DFT results

Within r2SCAN, a (112)-oriented tetragonal Cu₂NdGe₂ surface [I4/mmm, no. 139] is found to have a specific surface energy of 1.29 J/m2.
The (102) surface of CuAl2PN4 [I-4] was studied in r2SCAN, where its specific surface energy equals 2.25 J/m2.